DFT results

compound  symmetry  method  remark  result  experimental value
V$_{2}$ZnO$_{4}$  I4$_{1}$/a, no. 88  r²SCAN  -  Néel point 65 K; molecular-field ordering temperature 199 K; Weiss constant θ -44 K; maximum spin-wave velocity 16 km s⁻¹; slowest magnon speed 11 km s⁻¹  V2ZnO4 (spinel, Fd-3m): Néel temperature = 40 K, Curie-Weiss temperature = -600 K
Ti$_{2}$CaO$_{4}$  I4$_{1}$/a, no. 88  r²SCAN+U  -  Néel point 21 K; molecular-field ordering temperature 75 K; Weiss constant θ -73 K; magnon bandwidth W 40 meV; maximum spin-wave velocity 13 km s⁻¹; slowest magnon speed 5.0 km s⁻¹  -
SnTi$_{2}$Zr  Cmcm, no. 63  r²SCAN  With all its spins parallel, the crystal lies 2.4 meV per spin above this order in r2SCAN, which is far less than in the model. So its spins don't follow the model, and none of these values can be relied on  Néel point 41 K; molecular-field ordering temperature 134 K; Weiss constant θ -122 K; magnon bandwidth W 172 meV; maximum spin-wave velocity 63 km s⁻¹  -
Mn$_{2}$CoSiO$_{4}$  Cm, no. 8  r²SCAN+U  -  Néel point 91 K; molecular-field ordering temperature 488 K; Weiss constant θ 322 K  -